{"formula": "MgK2SiS4", "sg": "I-42m", "xc": "r2SCAN+rVV10", "cell volume [Å³]": 366.4, "number of formula units Z": 2, "volume per atom [Å³]": 22.90}